r²SCAN+rVV10 run on RbAgPaSe3 (Cmcm) finished: magnetic moment = 0.00 μB per formula unit
r2SCAN meta-GGA run on OsSn₃NaF₃ (No. 160) finished: magnetic moment = 0.00 μB per formula unit
GGA-PBE run on RhNb₂ (No. 140) finished: magnetic moment = 0.00 μB per formula unit
r2SCAN meta-GGA run on Co₃Ru₂ (No. 12) (remark: another spin order may be lower) finished: magnetic moment = 6.24 μB per formula unit
r2SCAN meta-GGA run on BiSnRb (No. 62) finished: magnetic moment = 0.00 μB per formula unit
r²SCAN+rVV10 run on NiFeTaTi (No. 216) (remark: doubtful) finished: magnetic moment = 0.16 μB per formula unit
rev-vdW-DF2 run on BiMg₂K₂Sb (No. 129) finished: magnetic moment = 0.00 μB per formula unit
optB88-vdW run on CoCrTi₂As₂ (No. 11) finished: magnetic moment = 0.00 μB per formula unit
GGA-PBEsol run on Zr₂SiAs₃ (No. 115) finished: magnetic moment = 0.00 μB per formula unit
r2SCAN meta-GGA run on V₂SrBa₂O₈ (No. 12) finished: magnetic moment = 0.00 μB per formula unit
HSE06 hybrid DFT run on PtIrRaO₆ (No. 149) (remark: doubtful: the run may have ended in a false, metastable or unconverged electronic or spin state; another spin order may be lower) finished: magnetic moment = 1.00 μB per formula unit
vdW-DF-cx run on NbSe₂Br₂ (No. 12) finished: magnetic moment = 0.00 μB per formula unit